CoPtNiSi3 (space group No. 25), +0.5% equibiaxial strain in (100) by r²SCAN → longest distance from Ni to its first shell of neighbours 2.513 Å, strain normal to the (100) plane -0.843 %